PuBr2F4 (P-1); r²SCAN+rVV10; NN Pu–F separation 2.24 Å; shortest Br–Br bond length 2.28 Å